Compound  Space group  Case  Method  Result
CaYAgSe3  C2/m  -  r2SCAN shifted to the HSE06 gap  refractive index at 589 nm for light polarized at 15° to a 2.85; refractive index at 589 nm for light polarized along b 2.92; principal refractive index at 589 nm (axis inclined 28° to c) 2.93
Mg6Sn2Si  Immm  600 K  r²SCAN  Λ_median of heat-carrying phonons 24 nm; median group velocity of heat-carrying phonons 2.8 km/s; median τ of heat-carrying phonons 8.0 ps